With r2SCAN+rVV10 with HSE06 band edges, we obtain for S on Se's site in As2SeS2 (P21/c) (in the growth that favours it most) a formation energy with Fermi level in mid gap of 0.05 eV.

With GGA-PBEsol, we obtain for the Zr-Ru-In compound Zr2RuIn (#123) (on the lattice of Zr2FeIn) a lowest optical phonon at the zone centre (negative if imaginary) of 95.71 cm⁻¹.

Calculations on Na5Ge2 (R-3m) with BEEF-vdW yield a volume of 24.8 Å³/atom.

With r2SCAN meta-GGA, we obtain for gamma-cupric molybdate (at 300 K) a lattice thermal conductivity of 2.9 W/(m K), an isotopically pure lattice thermal conductivity of 2.9 W/(m K), a lattice thermal conductivity in 100 nm grains of 2.2 W/(m K), a lattice thermal diffusivity of 1.2 mm²/s, an isochoric heat capacity of 2.45 MJ/(m³ K) and a heat capacity weighted anharmonic linewidth percent of frequency of 2.8.